Calculated properties

We ran r²SCAN on Ti₃AuCN (P3̄m1) and found that its shear elastic modulus is 101 GPa, its Young's modulus of elasticity is 260 GPa, its transverse contraction ratio is 0.28, its theoretical density is 8.21 g/cm^3, its incompressibility K is 201 GPa and its universal anisotropy index A^U is 0.29.
We ran r²SCAN on BaMgMnN2 (P4/nmm) and found that its shear elastic modulus is 32 GPa and its Young's modulus of elasticity is 86 GPa.
We ran r²SCAN on Sr2GdSbO6 (P21/c) and found that its shear elastic modulus is 73.0 GPa, its Young's modulus of elasticity is 187 GPa, its transverse contraction ratio is 0.28, its theoretical density is 6.37 g/cm^3, its incompressibility K is 142 GPa and its universal anisotropy index A^U is 0.18. When Sr2GdSbO6 (tetragonal) is measured, the density is 6.42 g/cm³.
When Ti₂GaN (titanium gallium nitride) (P6₃/mmc) is calculated with r²SCAN, the shear elastic modulus is 121 GPa and the Young's modulus of elasticity is 294 GPa.
We ran r²SCAN on BeAl2SiN4 (Pmn21) and found that its shear elastic modulus is 149 GPa and its Young's modulus of elasticity is 364 GPa.
When the Sc-Ni-Al compound ScNi₄Al₃ (R3̄m) is calculated with r²SCAN, the shear elastic modulus is 68.2 GPa, the Young's modulus of elasticity is 178 GPa, the transverse contraction ratio is 0.31, the theoretical density is 5.91 g/cm^3, the incompressibility K is 153 GPa and the universal anisotropy index A^U is 0.91.
We ran r2SCAN+U on FeV₆Sb₃O₂₄ (R3) and found that its shear elastic modulus is 28.5 GPa, its Young's modulus of elasticity is 66.7 GPa, its transverse contraction ratio is 0.17, its theoretical density is 3.47 g/cm^3, its incompressibility K is 33.7 GPa and its universal anisotropy index A^U is 0.57.
We ran r²SCAN on TiV2B4 (Immm) and found that its shear elastic modulus is 252 GPa and its Young's modulus of elasticity is 580 GPa.
We ran r²SCAN on the Mg-Ir-Pt compound Mg₂IrPt (P4/mmm) and found that its shear elastic modulus is 65.5 GPa, its Young's modulus of elasticity is 171 GPa, its transverse contraction ratio is 0.31, its theoretical density is 12 g/cm^3, its incompressibility K is 147 GPa and its universal anisotropy index A^U is 1.4.
We ran r²SCAN on BaSr3Pd8 (R3m) and found that its shear elastic modulus is 32.7 GPa, its Young's modulus of elasticity is 87.3 GPa, its transverse contraction ratio is 0.33, its theoretical density is 8.43 g/cm^3, its incompressibility K is 88.1 GPa and its universal anisotropy index A^U is 0.34.
We ran r²SCAN on Mg₄Zn₃Sb₂O₁₂ (C2/c) and found that its shear elastic modulus is 73.2 GPa, its Young's modulus of elasticity is 188 GPa, its transverse contraction ratio is 0.28, its theoretical density is 5.16 g/cm^3, its incompressibility K is 145 GPa and its universal anisotropy index A^U is 0.54.
We ran r2SCAN+rVV10 on BiSc(BO₃)₂ (R3̄) and found that its shear elastic modulus is 64 GPa and its Young's modulus of elasticity is 169 GPa.
We ran r2SCAN+U on MnPdSeO₆ (P3̄1c) and found that its shear elastic modulus is 69 GPa and its Young's modulus of elasticity is 178 GPa.
We ran r²SCAN on Ca₂ZnP₂ (calcium zinc phosphide) (P2₁/c) and found that its shear elastic modulus is 32.2 GPa, its Young's modulus of elasticity is 81.8 GPa, its transverse contraction ratio is 0.27, its theoretical density is 3.14 g/cm^3, its incompressibility K is 59.3 GPa and its universal anisotropy index A^U is 0.45.
When the Ru-Pt-Al compound Ru₃PtAl₄ (Pmmm) is calculated with r²SCAN, the shear elastic modulus is 120 GPa and the Young's modulus of elasticity is 305 GPa.
We ran r2SCAN+U on Bi₂MnO₄ (bismuth manganese oxide) (P4/ncc) and found that its shear elastic modulus is 15 GPa and its Young's modulus of elasticity is 39 GPa.
When the Ca-Sc-Mg compound CaScMg₆ (P6̄m2) is calculated with r²SCAN, the shear elastic modulus is 17.7 GPa, the Young's modulus of elasticity is 45.9 GPa, the transverse contraction ratio is 0.30, the theoretical density is 1.95 g/cm^3, the incompressibility K is 38.3 GPa and the universal anisotropy index A^U is 1.1.
When Cs₂ZnO₂ (cesium zinc oxide) (P2₁/c) is calculated with r²SCAN, the shear elastic modulus is 9.5 GPa, the Young's modulus of elasticity is 25.8 GPa, the transverse contraction ratio is 0.36, the theoretical density is 5.07 g/cm^3, the incompressibility K is 30.5 GPa and the universal anisotropy index A^U is 0.13.
When Ca₂Nb₂O₇ (calcium pyroniobate) (Cmc2₁) is calculated with r²SCAN, the shear elastic modulus is 53.7 GPa, the Young's modulus of elasticity is 139 GPa, the transverse contraction ratio is 0.30, the theoretical density is 4.39 g/cm^3, the incompressibility K is 108 GPa and the universal anisotropy index A^U is 1.9. In experiments on Ca2Nb2O7 (phase not stated), the density is 4.39 g/cm³.
We ran r2SCAN+rVV10 on Hg₂AsCl₂ (C2/m) and found that its shear elastic modulus is 8.9 GPa, its Young's modulus of elasticity is 25.1 GPa, its transverse contraction ratio is 0.41, its theoretical density is 7.16 g/cm^3, its incompressibility K is 43.8 GPa and its universal anisotropy index A^U is 17.
When V₃GeC (Cmcm) is calculated with r2SCAN+rVV10, the shear elastic modulus is 109 GPa and the Young's modulus of elasticity is 279 GPa.
When KHTeOF₄ (P2₁) is calculated with r²SCAN, the shear elastic modulus is 8.9 GPa, the Young's modulus of elasticity is 23.2 GPa, the transverse contraction ratio is 0.31, the theoretical density is 3.50 g/cm^3, the incompressibility K is 19.7 GPa and the universal anisotropy index A^U is 0.76.
When NaBa₄Ru₃O₁₂ (sodium barium ruthenium oxide) (P6₃mc) is calculated with r²SCAN, the shear elastic modulus is 53.1 GPa, the Young's modulus of elasticity is 136 GPa, the transverse contraction ratio is 0.28, the theoretical density is 6.31 g/cm^3, the incompressibility K is 102 GPa and the universal anisotropy index A^U is 0.12.
When CsCl-type RhZn is calculated with r²SCAN, the shear elastic modulus is 83.6 GPa, the Young's modulus of elasticity is 220 GPa, the transverse contraction ratio is 0.31, the theoretical density is 10.5 g/cm^3, the incompressibility K is 196 GPa and the universal anisotropy index A^U is 0.70.